- Lu$_{2}$SSe$_{2}$ (C2/m, No. 12), Immm order: r²SCAN calculated bandgap energy 1.3 eV